Calculated properties

crystal & space group & case & method & remark & result \\
\hline
YFe$_4$In & F-43m & - & r2SCAN + SOC & - & spin magnetisation 1.21 T \\
trigonal BaMg$_2$Bi$_2$(0001)/cubic BaSnO$_3$(110) junction, fit 2 & - & - & r2SCAN+rVV10 with HSE06 band edges & - & valence offset (film less substrate) 3.16 eV; conduction offset (film less substrate) 1.15 eV \\
NaUI$_6$ & C2 & - & r2SCAN+U & - & electron mass (along a) 4.4 m_e; electron mass (normal to the ab plane) 15 m_e; electron mass (along b) 15 m_e \\
Mg$_2$HgTe$_3$ & Cc & mercury on the magnesium site, site 4a at 0 0.08 0 & r2SCAN+rVV10 with HSE06 band edges & further charges may be stable & transition level above valence band (+2/0) 0.04 eV; transition level below conduction band (+2/0) 2.04 eV \\
YScO3 & Ibca & - & G₀W₀@r2SCAN & - & calculated excess of the least direct gap over the band gap by G0W0, before the exciton 0.03 eV \\
C$_6$H$_5$N$_3$O$_2$ & P2$_1$2$_1$2$_1$ & - & r2SCAN+rVV10 shifted to the HSE06 gap & - & onset of direct absorption at 1 per μm 2.84 eV; calculated onset above band gap 0.24 eV; onset of direct absorption at 10 per μm 2.84 eV; direct absorption at 589 nm 0.00 per μm \\
CsY2Te3 & P-6m2 & - & r2SCAN+rVV10 & - & volume 35.5 Å³/atom \\
VPd$_2$Au & P4/mmm & - & r²SCAN & - & shear modulus 53.4 GPa; Young's modulus 144 GPa; Poisson ratio 0.35; density 12.5 g/cm³; hydrostatic bulk modulus 164 GPa; universal anisotropy index 0.83 \\
Ca$_3$Rh$_7$B$_2$ & R-3m & - & r²SCAN & - & interband ε2 (3 eV) 10; interband ε2 (5 eV) 6.6 \\
FeRh$_4$Zn$_2$Sn & P4/mmm & - & r²SCAN & - & net magnetic moment 0.57 μB/atom \\
ordered Sn$_{0.75}$Ge$_{0.25}$Br$_2$ & R-3m & - & r2SCAN+rVV10 & - & calculated least direct gap 2.18 eV; calculated band gap with spin-orbit coupling 2.12 eV \\
TiO(SO$_4$)·H$_2$O & P2$_1$2$_1$2$_1$ & - & r²SCAN & - & mean phonon frequency (Ti) 324 cm-1; mean phonon frequency (H) 1658 cm-1; mean phonon frequency (S) 684 cm-1; mean phonon frequency (O) 478 cm-1 \\
Y$_8$SbAs$_3$Te$_4$ & R-3m & neutral antimony on the yttrium site (next to 3 As and 3 Te), 32-atom cell, from the pure elements & r2SCAN+SOC & doubtful: it includes the strain energy of another functional's geometry & formation energy 3.82 eV \\
Mn2Ga6P & P-421m & - & r²SCAN & - & formation energy -0.13 eV/atom \\
TiPtZn & P4/nmm & - & GGA-PBEsol & - & formation energy -0.54 eV/atom \\
CaDy$_3$Mn$_4$Si$_4$ & P4mm & - & r²SCAN & - & volume 19.4 Å³/atom \\
Sc$_2$(TeO$_3$)$_3$ & P2$_1$/c & - & HSE06 & - & calculated band gap 4.70 eV \\
ZrNbMn$_2$ & P4/mmm & - & r²SCAN & - & site moments (Zr) -0.67 μB; site moments (Nb) -1.04 μB; site moments (Mn) 3.21 μB \\
KCu2TiCl8 & P-1 & - & r2SCAN+U+rVV10 & - & electron density of states mass 4.3 m_e; effective density of conduction states at 300 K 2.3e+20 per cm³; distance to the next conduction band of its spin 0.84 eV; hole mass 5.1 m_e; hole density of states mass 4.7 m_e; effective density of valence states at 300 K 2.5e+20 per cm³ \\
NaAg$_2$AlH$_6$ & Fm-3m & - & HSE06 & - & density 4.177 g/cm³; mean distance to the nearest neighbour 1.952 Å; lattice constant a 7.560 Å; mean distance from the H site to its first shell of neighbours 1.731 Å \\
Pt$_5$Zn & C2/m & - & r²SCAN & - & colour CIELAB (L*) 87; colour CIELAB (a*) 1; colour CIELAB (b*) 5; colour CIELAB (C*) 5 \\
Sn$_2$Sb$_2$Se$_5$ & P-3m1 & - & r2SCAN+rVV10, averaged at 300 K & - & mean hole mass 0.26 mₑ \\
Ag6Ga & R-3 & - & r²SCAN & - & field gradient Vzz (Ag) 0.90 ×10²¹ V/m²; field gradient's asymmetry (Ag) 0.60; field gradient Vzz (Ga) 4.50 ×10²¹ V/m²; field gradient's asymmetry (Ga) 0.00; quadrupole coupling size (Ga) 18.6 MHz; highest NQR line (Ga) 9.31 MHz \\
Ti$_2$Ni$_3$Pt$_4$ & C2/m & - & r²SCAN & - & volume 13.7 Å³/atom \\
Cs2PbO3 & Cmcm & - & r²SCAN & - & electrons per atom (filled shells, Cs 5p) 5.9; band centre from the valence band top (filled shells, Cs 5p) -7.17 eV; electrons per atom (filled shells, Pb 6s) 1.0; band centre from the valence band top (filled shells, Pb 6s) -6.14 eV; electrons per atom (filled shells, Pb 6p) 1.0; band centre from the valence band top (filled shells, Pb 6p) -2.30 eV \\
Yb$_3$Ge$_5$ & P-62m & - & r²SCAN & - & absorption of a small sphere in water (400 to 700 nm) 15 μm²/μm³; absorption of a small sphere in water (700 to 1350 nm) 5.3 μm²/μm³ \\
BaMg$_{11}$Pd & C2/m & - & r²SCAN & - & states at the Fermi level 0.52 per eV per atom \\
hexagonal Ti$_2$AlC(0001) deposited on tetragonal BaAu$_2$O$_4$(110) & - & - & r2SCAN+rVV10 & - & shortest distance across 1.89 Å; interface dipole -0.410 eV \\
Mg$_5$Pd & P-62m & - & optB88-vdW & - & lowest optical phonon at the zone centre (negative if imaginary) 88.39 cm⁻¹ \\
NaLiPdF$_6$ & P4$_2$nm & - & r²SCAN & - & distance to the next valence band 0.00 eV \\
HfFe4Ag & F-43m & - & r²SCAN & - & states at the Fermi level per eV per atom of its element (Hf 5d) 0.40; states at the Fermi level per eV per atom of its element (Fe 3d) 0.23; states at the Fermi level per eV per atom of its element (Ag 4d) 0.040 \\
Sc$_5$Sn$_3$ on a 4H-SiC(0001) substrate & - & - & r2SCAN with HSE06 band edges & this method failed its lab check & electron barrier 1.20 eV; hole barrier 1.93 eV \\